- Sb₄O₆I (space group C2/m, no. 12): r2SCAN+rVV10 shortest interlayer contact distance d_min 2.79 Å